We ran DFT (r2SCAN) on CaBi2ZrS6 [C2] and found that its cell volume V (Z = 2) is 532.0 Å³.
We ran DFT (PBEsol) on Pb2SSe [R-3m] and found that its cell volume V (hexagonal axes) is 323.0 Å³, its number of formula units Z is 3 and its volume per atom is 26.92 Å³.
We ran r2SCANh on ordered Hf0.5Zr0.5O2 [I41md] and found that its cell volume V is 303.4 Å³ and its number of atoms in the cell is 24.
When ordered Sn0.125Ge0.125Si0.75 [Amm2] is calculated with DFT (r2SCAN), the cell volume V (16 atoms) is 352.7 Å³.